Within r2SCAN+rVV10, InAsS₄ (I4̄) is found to have an acceptor ionisation energy in the hydrogen-like model of 204.9 meV, an acceptor Bohr radius of 4.1 Å, a donor level depth EC − ED (hydrogenic model) of 172.8 meV, a donor Bohr radius of 4.9 Å and an ε_static (point-charge screening) of 9.0.